Calculated properties

Ta3Ti3In2 (I4mm) was studied in PBEsol, where its cell volume V (Z = 2) equals 287.0 Å³ and its volume per atom equals 17.94 Å³.
Within r2SCAN, AgAu3 (I4/mmm) is found to have a volume of the conventional unit cell of 139.7 Å³, a number of formula units Z of 2 and a volume per atom of 17.46 Å³.
Within r²SCAN+rVV10, ClF (P21/c) is found to have a volume of the unit cell of 141.8 Å³ and a number of formula units Z of 4.
Ca2TeI2 (R-3m) was studied in r²SCAN+rVV10, where its cell volume (hexagonal axes, Z = 3) equals 553.5 Å³ and its volume per atom equals 36.90 Å³.
Within PET-OMat-S (machine-learned potential), Ga3PBiSb (P3m1) is found to have a unit cell volume (6 atoms) of 168.3 Å³.
Within PET-MAD-S 1.6 (machine-learned potential), Zn2Pb3SnS6 (P3m1) (remark: doubtful: it relaxed to a cell whose proportions differ from the given one's by over 8%) is found to have a cell volume V (Z = 1) of 303.1 Å³.
Rb2AgInF6 (Fm-3m) was studied in MACE-MPA-0+D3(BJ) (machine-learned potential), where its unit cell volume (Z = 4) equals 741.0 Å³.
Ca2Mn2AuP3 (P3m1) was studied in r²SCAN+rVV10, where its unit-cell volume equals 159.5 Å³ and its number of atoms in the cell equals 8.
Within rVV10, NiRhAl2 (I-4m2) is found to have a volume of the conventional unit cell (8 atoms) of 106.9 Å³ and a volume per atom of 13.36 Å³.
Cs2SrMgBi2 (Pmc21) was studied in r²SCAN+rVV10, where its volume of the unit cell equals 468.5 Å³ and its number of formula units Z equals 2.
chalcopyrite MgSiAs2 (I-42d) was studied in LDA, where its unit-cell volume equals 363.2 Å³ and its number of atoms in the cell equals 16.
BaV(AsO4)2 (C2/m) was studied in r²SCAN+U, where its unit cell volume (24 atoms) equals 346.1 Å³ and its volume per atom equals 14.42 Å³.
Ta2Se (P4/nmm) was studied in HSE06+D3(BJ), where its unit-cell volume equals 103.4 Å³ and its number of formula units Z equals 2.
wurtzite CdSe (P63mc) was studied in MACE-MPA-0 (machine-learned potential), where its unit-cell volume (Z = 2) equals 121.2 Å³.
Within r2SCAN, K2LiGaAs2 (Cmce) is found to have a unit-cell volume of 1187 Å³ and a number of atoms in the cell of 48.
Within PET-OMat-S+D3(BJ) (machine-learned potential), ordered Mg0.75Zn0.25O (R-3m) is found to have a cell volume V (hexagonal axes) of 227.9 Å³ and a number of atoms in the cell of 24.